We ran r2SCAN meta-GGA on Rb3ZrF7 (space group P4/mbm) and found that its density is 3.84 g/cm³, its energy above competing phases is 32 meV/atom and its cohesive energy is 4.79 eV/atom.
When ScAlSe3 (space group C2/m, No. 12) is calculated with rev-vdW-DF2, the density is 4.21 g/cm³ and the energy above competing phases is 53 meV/atom.
We ran r2SCAN meta-GGA on Rb2Pt3Tl5 (space group R-3m, No. 166) and found that its density is 10.10 g/cm³, its energy above competing phases is -17 meV/atom, its cohesive energy is 3.13 eV/atom and its states at Fermi level is 0.30 per eV per atom.
When zinc indium sulfide (space group I-42m, No. 121) is calculated with r²SCAN+rVV10, the density is 4.33 g/cm³, the energy above competing phases is 192 meV/atom and the cohesive energy is 3.40 eV/atom. Measurements on ZnIn2S4 ((III)a layered polytype, R3m) find a density of 4.38 g/cm³.